Calculated properties

r²SCAN run on cubic AlCo2Ge in Fm-3m finished: atomic volume = 11.5 A^3/atom
PBEsol run on cubic ZnPtFeTi in F-43m finished: atomic volume = 13.2 A^3/atom